Within r²SCAN, Ti<sub>3</sub>Pd<sub>4</sub>In<sub>2</sub> in C2/m is found to have a net moment per formula unit of 0.00 μB.

ScNiGe3 in Cmmm was studied in r²SCAN, where its net moment equals 0.00 μB/formula unit.

Ba3MnUS6 in R-3c was studied in r2SCAN+rVV10, where its net moment equals 0.00 μB/formula unit.

Within r2SCAN+rVV10, PbCdSiS4 in Ama2 is found to have a magnetic moment of 0.00 μB/formula unit.

Within HSE, NiHfO<sub>3</sub> in R3c is found to have a total magnetic moment per formula unit of 0.00 μB.

Within r²SCAN, NbWC in P4/nmm is found to have a magnetic moment of 0.00 μB per formula unit.

Within GGA-PBE, CsMnAs in P4/nmm is found to have a magnetic moment per formula unit of 0.00 μB.

Within HSE, LiCuO<sub>2</sub> in I4<sub>1</sub>/amd is found to have a total spin moment per formula unit of 0.00 μB.

VPt<sub>2</sub>Se<sub>6</sub> in C2/m was studied in r2SCAN+rVV10 (remark: another spin order may be lower), where its M<sub>tot</sub> equals 1.6 μB per formula unit.

Mg<sub>2</sub>V<sub>2</sub>O<sub>7</sub> in C2/m was studied in r2SCAN+U, where its magnetic moment per formula unit equals 0.00 μB.

LuNiAl<sub>4</sub> in Cmcm was studied in GGA-PBE, where its total magnetization per formula unit equals 0.00 Bohr magnetons.

Within r²SCAN, Cs<sub>4</sub>Ta<sub>3</sub>SbF<sub>24</sub> in R-3 is found to have a total magnetic moment of 0.00 μB per formula unit.

ZrIrP in Imm2 was studied in r²SCAN, where its magnetic moment equals 0.00 μB per formula unit.

Sr3Ru2NiO9 in Cmcm was studied in r²SCAN (remark: another spin order may be lower), where its magnetic moment per formula unit equals 6.0 μB.

Cr<sub>4</sub>Sb<sub>2</sub>P<sub>3</sub> in P2<sub>1</sub>/m was studied in r2SCAN+rVV10, where its magnetic moment equals 0.00 μB per formula unit.

ScTa<sub>3</sub>N<sub>4</sub> in P6<sub>3</sub>/mmc was studied in GGA-PBE, where its magnetic moment equals 0.00 μB per formula unit.

PuAl<sub>2</sub> in P6/mmm was studied in GGA-PBEsol (remark: not the ground state), where its magnetic moment per formula unit equals 5.14 μB.

Ti<sub>4</sub>V<sub>2</sub>NiPd in Pmmm was studied in r²SCAN, where its M<sub>tot</sub> equals 0.00 μB per formula unit.

Within DFT-LDA, VPtSi in F-43m (remark: another spin order may be lower) is found to have a magnetic moment of 0.93 μB per formula unit.

Within rev-vdW-DF2, Si<sub>2</sub>Te<sub>3</sub> in R-3 is found to have a total magnetic moment of 0.00 μB/formula unit.

CsCl-type MnZn was studied in WC (remark: other calculations of this phase find no net moment), where its total magnetic moment equals 3.19 μB/formula unit.

Fe<sub>3</sub>Zn<sub>2</sub>Sn in P-3m1 was studied in GGA-PBEsol (remark: another spin order may be lower), where its total spin moment per formula unit equals 5.57 μB.

Mn<sub>2</sub>ReAl<sub>5</sub> in Amm2 was studied in r²SCAN (remark: another spin order may be lower), where its total spin moment equals 5.77 μB/formula unit.

Na3OI in Pm-3m was studied in r²SCAN, where its total magnetization per formula unit equals 0.00 Bohr magnetons.